When AgCLa₂Rh (P4/mmm) is calculated with DFT (r2SCAN), the states at the Fermi level is 0.38 per eV per atom.

We ran DFT (r2SCAN) on Ba2CuAu3Al4 (P-4m2) and found that its states at the Fermi level is 0.61 per eV per atom.

We ran DFT (r2SCAN) on LaZn2Al2 (I4/mmm) and found that its states at the Fermi level is 0.29 per eV per atom.

When antimony (I4₁/amd) is calculated with r2SCAN+rVV10, the states at the Fermi level is 0.51 per eV per atom.